Compound	Space group	Functional	Remark	Result
AgBiSCl2	Cmcm	r2SCAN meta-GGA	-	ε$_{∞}$ 6.29; optical index n 2.51; birefringence 0.256; reflectance in the transparent region below the gap 0.185; optical polarizability 18.5 Å³ per formula unit; largest ω$_{LO}$ among the polar modes 310 cm-1
Ca$_{2}$MnTaO$_{6}$ (calcium manganese tantalum oxide)	P2$_{1}$/m, no. 11	r2SCAN+U and HSE06	-	ε$_{∞}$ 4.52; ionic dielectric constant 21.3; optical index n 2.13; birefringence 0.159; reflectance in the transparent region below the gap 0.130; optical polarizability 15.2 Å³ per formula unit
silver hexafluorophosphate	R$\bar{3}$m, no. 166	r2SCAN and r2SCAN+rVV10	has imaginary modes	ε$_{∞}$ 2.24; optical index n 1.50; birefringence 0.025; reflectance in the transparent region below the gap 0.040; optical polarizability 6.40 Å³ per formula unit; largest ω$_{LO}$ among the polar modes 911 cm-1
Sr$_{4}$Zr$_{4}$O$_{11}$ (strontium zirconium oxide)	Pm, no. 6	r2SCAN meta-GGA	-	ε$_{∞}$ 6.63; ionic dielectric constant 36.6; optical index n 2.58; birefringence 0.196; reflectance in the transparent region below the gap 0.194; optical polarizability 43.4 Å³ per formula unit
CuFeTeO$_{6}$	P4$_{2}$nm, no. 102	r2SCAN+U and HSE06	-	ε$_{∞}$ 7.35; ionic dielectric constant 9.68; optical index n 2.71; birefringence 0.259; reflectance in the transparent region below the gap 0.213; optical polarizability 15.4 Å³ per formula unit
EuBi$_{2}$O$_{4}$I	P4/mmm, no. 123	HSE06 hybrid DFT	-	ε$_{∞}$ 5.77; optical index n 2.40; birefringence 0.185; reflectance in the transparent region below the gap 0.170; optical polarizability 22.1 Å³ per formula unit
Ba$_{2}$SnSe$_{2}$S$_{2}$	P2$_{1}$/m, no. 11	r2SCAN and r2SCAN+rVV10	-	ε$_{∞}$ 5.08; ionic dielectric constant 10.1; optical index n 2.25; birefringence 0.057; reflectance in the transparent region below the gap 0.149; optical polarizability 29.5 Å³ per formula unit
ZnAl$_{4}$S$_{7}$ (zinc aluminum sulfide)	Pmn2$_{1}$, no. 31	r2SCAN and r2SCAN+rVV10	-	ε$_{∞}$ 4.10; ionic dielectric constant 2.19; optical index n 2.03; birefringence 0.087; reflectance in the transparent region below the gap 0.115; optical polarizability 35.1 Å³ per formula unit
Sr3NiPtO6	R-3c	HSE06 hybrid DFT	-	ε$_{∞}$ 4.18; optical index n 2.04; birefringence 0.160; reflectance in the transparent region below the gap 0.118; optical polarizability 18.3 Å³ per formula unit
potassium hexachloromolybdate(IV)	C2/m, no. 12	r2SCAN+U+rVV10 and HSE06	has imaginary modes	ε$_{∞}$ 3.19; ionic dielectric constant 3.53; optical index n 1.79; birefringence 0.039; reflectance in the transparent region below the gap 0.080; optical polarizability 23.6 Å³ per formula unit
cesium sulfamate	P2$_{1}$/c, no. 14	HSE06 hybrid DFT	-	ε$_{∞}$ 2.31; optical index n 1.52; birefringence 0.016; reflectance in the transparent region below the gap 0.043; optical polarizability 8.62 Å³ per formula unit
MnTiSnO$_{6}$ (manganese titanium tin oxide)	P4$_{2}$nm, no. 102	HSE06 hybrid DFT	-	ε$_{∞}$ 5.87; optical index n 2.42; birefringence 0.160; reflectance in the transparent region below the gap 0.173; optical polarizability 14.1 Å³ per formula unit
tetragonal LaOCl	P4/nmm	r2SCAN meta-GGA	-	ε$_{∞}$ 4.04; ionic dielectric constant 11.1; optical index n 2.01; birefringence 0.059; reflectance in the transparent region below the gap 0.113; optical polarizability 7.08 Å³ per formula unit
KZn(CO3)F	P-6c2	HSE06 hybrid DFT	-	ε$_{∞}$ 2.39; optical index n 1.55; birefringence 0.122; reflectance in the transparent region below the gap 0.046; optical polarizability 6.87 Å³ per formula unit
half-Heusler YAuSn	F$\bar{4}$3m, no. 216	HSE06 hybrid DFT	-	ε$_{∞}$ 18.4; optical index n 4.29; birefringence 0.000; reflectance in the transparent region below the gap 0.387; optical polarizability 15.3 Å³ per formula unit
Y$_{6}$NbO$_{12}$ (yttrium niobium oxide)	R$\bar{3}$, no. 148	r2SCAN and PBEsol	-	ε$_{∞}$ 8.33; ionic dielectric constant 14.4; optical index n 2.89; birefringence 0.432; reflectance in the transparent region below the gap 0.236; optical polarizability 43.6 Å³ per formula unit